Within r2SCAN meta-GGA, tetragonal SrYZn2 in P4/mmm, No. 123 is found to have an enthalpy of formation of -0.2 eV per atom.

Within r2SCAN meta-GGA, orthorhombic Ca3Hg in Pnma, No. 62 is found to have an enthalpy of formation of -0.3 eV per atom. When it is measured, the formation enthalpy is -0.307 eV/atom (298 K, Knudsen effusion mass spectrometry).

Within r2SCAN+SOC, monoclinic HfZrPtTe6 in Cm, No. 8 (remark: doubtful: it includes the strain energy of another functional's geometry) is found to have an enthalpy of formation of -0.8 eV per atom.

Within r2SCAN meta-GGA, Ca3N in R-3c is found to have an enthalpy of formation of -0.5 eV per atom.

hexagonal SnSeTe in P63mc, No. 186 was studied in MS-B86bl (remark: doubtful: it includes the strain energy of another functional's geometry), where its enthalpy of formation equals -0.2 eV per atom.

monoclinic MgMnV2O6 in Cm, No. 8 was studied in r2SCAN+U, where its enthalpy of formation equals -2.5 eV per atom.

Within DFT-LDA, orthorhombic CrMnAs2 in Pmn21, No. 31 (remark: doubtful: it includes the strain energy of another functional's geometry) is found to have an enthalpy of formation of -0.2 eV per atom.

orthorhombic Tl2SnS3 in Pnma, No. 62 was studied in r2SCAN+rVV10, where its enthalpy of formation equals -0.5 eV per atom.

monoclinic CaPt4As6 in C2/c, No. 15 was studied in r2SCAN meta-GGA, where its enthalpy of formation equals -0.7 eV per atom.

CuAgGa2Br8 in C2 was studied in DFT (PBEsol), where its enthalpy of formation equals -0.8 eV per atom.

Within SevenNet-0 (machine-learned potential), tetragonal YGaSiGe in P4/mmm, No. 123 ((2+2) SL) is found to have an enthalpy of formation of -0.4 eV per atom.

Within r2SCAN+rVV10, rhombohedral Bi2SbTe in R-3m, No. 166 is found to have an enthalpy of formation of 0.0 eV per atom.

brianite (Na2CaMg(PO4)2) was studied in r2SCAN meta-GGA, where its enthalpy of formation equals -2.8 eV per atom.

AlB2N3 in P63/m was studied in vdW-DF3-opt2 (remark: doubtful: it includes the strain energy of another functional's geometry), where its enthalpy of formation equals -1.1 eV per atom.

Within DFT-LDA, W2Pt2Se5Te3 in P3m1 (remark: doubtful: it includes the strain energy of another functional's geometry) is found to have an enthalpy of formation of -0.1 eV per atom.

trigonal K3AgPu2O9 in P-3m1, No. 164 was studied in r2SCAN meta-GGA, where its enthalpy of formation equals -2.1 eV per atom.

orthorhombic HfZr3C2N2 in Pmmm, No. 47 was studied in MS1 (remark: doubtful: it includes the strain energy of another functional's geometry), where its enthalpy of formation equals -1.4 eV per atom.

Zr2Cu2Zn15 in R-3m was studied in r2SCAN meta-GGA, where its enthalpy of formation equals -0.2 eV per atom.

monoclinic Ga2Al4InP7 in Cm, No. 8 was studied in PET-OMat-S (machine-learned potential), where its enthalpy of formation equals -0.5 eV per atom.

Within r2SCAN meta-GGA, La4Ag2In5 in P2/m is found to have an enthalpy of formation of -0.5 eV per atom.

ZrFe2Sb in P63/mmc was studied in HSE06 hybrid DFT (remark: not the ground state), where its enthalpy of formation equals -0.1 eV per atom.

orthorhombic Mg2Cd2S3Te in Cmmm, No. 65 was studied in r2SCAN meta-GGA, where its enthalpy of formation equals -1.0 eV per atom.

Ca2PbCl6 in P-31m was studied in r2SCAN+rVV10, where its enthalpy of formation equals -2.3 eV per atom.

Within r2SCAN+rVV10, C10H22 in P-1 is found to have an enthalpy of formation of -0.2 eV per atom.

Within r2SCAN meta-GGA, monoclinic MnRuAs6 in C2/m, No. 12 is found to have an enthalpy of formation of -0.3 eV per atom.

Within vdW-DF3-opt2, orthorhombic Y2ScAlN4 in Pmmm, No. 47 is found to have an enthalpy of formation of -1.6 eV per atom.

Within r2SCAN+D4, NaAlGe in P4/nmm is found to have an enthalpy of formation of -0.2 eV per atom.

Within HSE06 hybrid DFT, tetragonal Sc2HfPd in P4/mmm, No. 123 (remark: doubtful: it includes the strain energy of another functional's geometry) is found to have an enthalpy of formation of -0.5 eV per atom.

Ti3MoCo2SiGe2 in Pm was studied in DFT (PBEsol), where its enthalpy of formation equals -0.7 eV per atom.

tetragonal CsBa4Ge3 in I4/mcm, No. 140 was studied in r2SCAN+rVV10, where its enthalpy of formation equals -0.5 eV per atom.

Within rMS-RPBEl, AlNiF6 in R-3 (remark: doubtful: it includes the strain energy of another functional's geometry) is found to have an enthalpy of formation of -2.3 eV per atom.

Within r2SCAN+rVV10, monoclinic Rb2Cu2PuSe4 in C2/m, No. 12 is found to have an enthalpy of formation of -1.2 eV per atom.